| Crystal | Symmetry | Theory | Result |
|---|---|---|---|
| ZrPtIn$_2$ | P4/mmm | r2SCAN | conventional cell volume (Z = 1) 79.25 Å³ |
| ZnBePN$_3$ | Pna2$_1$ | r2SCAN | volume of the conventional unit cell (Z = 4) 217.7 Å³ |
| FeTi$_2$Ga$_2$ | P4/mbm | PET-OMat-S (machine-learned potential) | conventional cell volume (10 atoms) 150.4 Å³ |
| Pt$_5$Sn | C2/m | r2SCAN | volume of the unit cell (Z = 2) 191.7 Å³ |
| Hf5ZrSe3 | R3 | PBEsol | volume of the conventional unit cell (hexagonal axes) 553.9 Å³; number of atoms in the cell 27; volume per atom 20.51 Å³ |
| AlB5N6 | P3m1 | PBEsol | conventional cell volume (12 atoms) 79.32 Å³ |
| Nb₆AlBi | No. 200 | vdW-DF3-opt1 | cell volume V 144.5 Å³; number of formula units Z 1 |
| MgCdSi2Sb2As2 | C2 | LDA | cell volume V (16 atoms) 418.6 Å³ |
| LaTaSbO | P4/nmm | LDA | unit cell volume 162.7 Å³; number of atoms in the cell 8 |
| Y$_2$GeSnO$_7$ | Cm | MACE-MPA-0 (machine-learned potential) | unit-cell volume 337.9 Å³; number of atoms in the cell 22 |
| PdAu$_2$In | P4/mmm | optB86b-vdW | unit cell volume 69.95 Å³; number of formula units Z 1 |
| ZrNbMo$_2$S$_8$ | P$\bar{6}$m2 | r2SCAN+D3(BJ) | volume of the unit cell (Z = 1) 231.6 Å³ |
| W3S2 | I4/mmm | optB88-vdW | volume of the unit cell 168.4 Å³; number of formula units Z 2 |
| SrYAl$_3$Ga | R3m | HSE06 | cell volume V (hexagonal axes, 18 atoms) 387.6 Å³; volume per atom 21.53 Å³ |
| CuAgSiSSe$_2$ | P2$_1$ | PBEsol | unit cell volume 248.5 Å³; number of formula units Z 2 |
| LaMnSbO$_6$ | P312 | r2SCAN | unit cell volume (Z = 1) 118.8 Å³ |